{"compound": "SrYCuTe2S", "space_group": "Cmcm", "method": "r2SCAN with spin–orbit coupling", "remark": "The undoped crystal's own electrons and holes change the coefficient by 10 μV/K or more up to 10¹⁸ per cm³ at 900 K, and the second set's often at heavier doping and lower temperature too. Those values hang on the gap, and on giving electrons and holes the same relaxation time. r2SCAN usually makes a gap too narrow. HSE06 gives these bands a gap of 1.04 eV", "intrinsic charge-carrier density (n_i, 600 K) [per cm³]": 3.7e+16, "intrinsic charge-carrier density (n_i, 900 K) [per cm³]": 7.4e+17}
{"compound": "orthorhombic SnTiO4", "space_group": "Cmmm", "method": "HSE06", "calculated direct band gap [eV]": 3.43, "calculated E_g (with SOC) [eV]": 3.43}
{"compound": "orthorhombic FeCr2", "space_group": "Cmcm", "method": "PBEsol", "density of states N(E) averaged over approximately E_F ± 0.2 eV [states/eV per atom]": 1.279, "spin polarization near the Fermi level [%]": 36.37, "polycrystalline shear modulus in the Voigt-Reuss-Hill approximation [GPa]": 100.8, "Hill-averaged Young's modulus [GPa]": 266.4, "largest atomic spin magnetic moment [Bohr magnetons]": 1.419, "ν (Hill average)": 0.322}
{"compound": "orthorhombic PdTa2", "space_group": "Fmmm", "system": "(110) slab, film thickness 13.8 Å", "method": "PBEsol", "surface energy γ [J m-2]": 2.7}
{"compound": "monoclinic SnAg3Y2S6", "space_group": "C2/m", "method": "r²SCAN", "ħω_p [eV]": 1.92, "root-mean-square Fermi velocity [×10⁵ m/s]": 4.16, "figure of merit ρ_0λ [×10⁻¹⁶ Ω m²]": 58.1, "lowest plasma frequency ω_p [eV]": 1.22, "maximum plasma energy ħω_p [eV]": 2.24, "product of bulk resistivity and mean free path (ρ_0λ) along the optimal axis [×10⁻¹⁶ Ω m²]": 46.1}
{"compound": "Na3HoCl6", "space_group": "P21/c", "method": "r2SCAN+rVV10 shifted to the HSE06 gap", "remark": "4f levels left out", "direct absorption onset at α = 1 μm⁻¹ [eV]": 6.90, "calculated absorption onset relative to the band gap [eV]": 0.11, "direct absorption onset at α = 10 μm⁻¹ [eV]": 6.96, "direct-transition absorption coefficient α(589 nm) [per μm]": 0.00, "photovoltaic efficiency limit of a 0.5 μm film from direct optical transitions [%]": 0.0}
{"compound": "monoclinic HfO2", "space_group": "P2_1/c", "system": "(Si_Hf–F_i) defect complex", "method": "PBE0", "remark": "Si_Hf–F_i(+2) can rearrange into a lower defect; the host may rearrange around Si_Hf–F_i(0); Si_Hf–F_i can rearrange into a lower defect; the host may rearrange around Si_Hf–F_i(+2)", "transition level ε(+2/0) measured from the VBM [eV]": 0.70}
{"compound": "orthorhombic InCa3P3", "space_group": "Pnma", "system": "p-type transport", "method": "r2SCAN with spin–orbit coupling", "Seebeck coefficient S at T = 300 K and doping concentration 1e+18 cm⁻³ [uV/K]": 454, "Seebeck coefficient S at T = 300 K and doping concentration 1e+19 cm⁻³ [uV/K]": 265, "Seebeck coefficient S at T = 300 K and doping concentration 1e+20 cm⁻³ [uV/K]": 118, "Seebeck coefficient S at T = 300 K and doping concentration 1e+21 cm⁻³ [uV/K]": 26}
{"compound": "tetragonal CoS", "space_group": "P4/nmm", "method": "r2SCAN+rVV10", "modulus of the sulfur nuclear quadrupole coupling e²Qq/h [MHz]": 4.11, "highest-frequency S NQR line [MHz]": 2.06}
{"compound": "tetragonal Au3AgZr4", "space_group": "P4mm", "method": "r²SCAN", "bulk elastic modulus [GPa]": 133}
{"compound": "orthorhombic Pd4NbMo", "space_group": "Pmmm", "method": "PET-OMAD-S (machine-learned potential)", "remark": "without LO-TO splitting", "highest-frequency Γ mode without LO–TO splitting [cm⁻¹]": 221}
{"compound": "orthorhombic Zn4NiCo", "space_group": "Cmmm", "method": "r²SCAN", "44 component of the elastic stiffness tensor in Voigt notation [GPa]": 18.2, "55 component of the elastic stiffness tensor in Voigt notation [GPa]": 66.7, "66 component of the elastic stiffness tensor in Voigt notation [GPa]": 68.2}
{"compound": "monoclinic Bi2Pd3As2", "space_group": "P2_1/c", "method": "r²SCAN", "average Bader volume per Pd atom [Å³]": 18.6, "average Bader volume per Bi atom [Å³]": 26.2, "average Bader volume per As atom [Å³]": 21.4}
{"compound": "triclinic C44H32", "space_group": "P-1", "method": "HSE06", "calculated E_g [eV]": 1.5}
{"compound": "a-B0.53Mg0.27Zr0.2O1.465", "method": "r2SCAN+rVV10", "remark": "a learned potential made the glass", "dens. [g/cm^3]": 3.219, "modulus of elasticity [GPa]": 89.200, "avg. CN of cations": 4.310, "average nearest-neighbor bond length [Å]": 1.819, "formation energy per atom [eV/atom]": -2.908}
{"compound": "tetragonal AgNiTi4", "space_group": "P4/mmm", "method": "PET-OMat-S (machine-learned potential)", "remark": "without LO-TO splitting", "highest-frequency Γ mode without LO–TO splitting [cm⁻¹]": 305}
{"compound": "hexagonal Pt2CoMnFe4", "space_group": "P-6m2", "system": "superlattice period 1 + 1", "method": "PBEsol", "remark": "doubtful", "density of states N(E) averaged over approximately E_F ± 0.4 eV [states/eV per atom]": 1.151, "spin polarization near the Fermi level [%]": -34.44, "largest atomic spin magnetic moment [Bohr magnetons]": 2.706}
{"compound": "cubic PdMn5S8", "space_group": "F-43m", "system": "(100) slab", "method": "RPBE", "carbon adsorption energy calculated with the RPBE functional [eV]": 4.17}
{"compound": "hexagonal ZrSe2", "space_group": "P6_3mc", "method": "r²SCAN", "remark": "signs depend on the cell's orientation", "second harmonic generation (SHG) coefficient d33 [pm/V]": -29.6, "second harmonic generation (SHG) coefficient d31 [pm/V]": 2.71}
{"compound": "orthorhombic H3O5LiS", "space_group": "Pna2_1", "system": "N_O, Wyckoff site 4a, (x, y, z) = (0.01, 0.3, 0.47), atomic chemical potentials minimizing the defect formation energy", "method": "r2SCAN with HSE06 band edges", "E_f(q = +1, E_F = E_VBM) [eV]": 1.07, "E_f(q = 0, E_F = E_VBM) [eV]": 2.90, "E_f(q = -1, E_F = E_VBM) [eV]": 5.12}
{"compound": "tetragonal AlZn4Ba2Si3", "space_group": "P-4m2", "method": "r²SCAN", "average Bader charge of Ba [e]": 1.20, "average Bader charge of Zn [e]": -0.15, "average Bader charge of Al [e]": 0.52, "average Bader charge of Si [e]": -0.77}
{"compound": "monoclinic Ag3PtCa4", "space_group": "Pm", "method": "r²SCAN", "imaginary part of the dielectric constant due to interband transitions at 0.5 eV": 58, "imaginary part of the dielectric constant due to interband transitions at 0.75 eV": 38, "imaginary part of the dielectric constant due to interband transitions at 1 eV": 27, "imaginary part of the dielectric constant due to interband transitions at 1.25 eV": 20, "imaginary part of the dielectric constant due to interband transitions at 1.5 eV": 16, "imaginary part of the dielectric constant due to interband transitions at 2 eV": 11}
{"compound": "orthorhombic Co4Hf3Ge2Si2", "space_group": "Immm", "method": "r²SCAN", "11 component of the elastic stiffness tensor in Voigt notation [GPa]": 289, "12 component of the elastic stiffness tensor in Voigt notation [GPa]": 135, "13 component of the elastic stiffness tensor in Voigt notation [GPa]": 89.5, "22 component of the elastic stiffness tensor in Voigt notation [GPa]": 324, "23 component of the elastic stiffness tensor in Voigt notation [GPa]": 99.8, "33 component of the elastic stiffness tensor in Voigt notation [GPa]": 362}
{"compound": "rhombohedral ULa6S12", "space_group": "R-3", "method": "r2SCAN+rVV10", "m* of holes parallel to the (001) plane [mₑ]": 3.6, "effective hole mass along the crystallographic c axis [mₑ]": 14}